DFT results

[N12] InCu2Bi [Pmmn]: cell volume V (8 atoms) = 157.2 Å³, volume per atom = 19.65 Å³
[HSE06] TaFe2 [P63/mmc]: unit-cell volume (12 atoms) = 169.7 Å³
[HSE06] FLi2RbTe [P4/mmm]: conventional cell volume (Z = 1) = 117.8 Å³
[r2SCAN] AuCaGaIn [C2/m]: conventional cell volume = 345.4 Å³, number of formula units Z = 4
[r2SCAN+rVV10] MnO6Sb2Sc [P-1]: unit cell volume = 308.0 Å³, number of formula units Z = 2
[HSE06] CsN2Nb [I-42d]: unit-cell volume (16 atoms) = 337.1 Å³
[PBE] WMoO6 [P4mm]: unit-cell volume = 115.1 Å³, number of formula units Z = 1
[MACE-MPA-0 (machine-learned potential)] orthorhombic nickel germanide: volume of the unit cell (8 atoms) = 109.7 Å³